First-principles data

Sc6N2S [C2/m] by DFT-r2SCAN (remark: metallic, and in good metals electrons carry most of the heat) => ratio of bulk modulus to shear modulus 2.17, longitudinal speed of sound 6.38 km/s, sound velocity vT (shear mode) 3.41 km/s, Debye sound velocity vD 3.81 km/s, Debye temperature (ΘD) 435 K, minimal lattice thermal conductivity (k_min) 1.1 W/mK
wurtzite ZnSe [P63mc], -1.5% uniaxial strain along [1-100] by DFT-PBEsol => computed Eg 1.24 eV; vs expt.: unstrained ZnSe (wurtzite, P63mc): band gap = 2.8 eV (300 K, direct)